Calculated properties

* La2Au3Ge (lanthanum gold germanide) (#69): r2SCAN unscreened free-carrier plasma energy ħω_p 2.98 eV, minimum Drude plasma frequency over polarization directions 2.54 eV, lowest plasmon energy 11.91 eV, LSPR quality factor −ε′/ε″ (λ = 633 nm) 0.15, opaque-surface solar absorptance α_sol 44 %, VLT (10 nm film) 34 %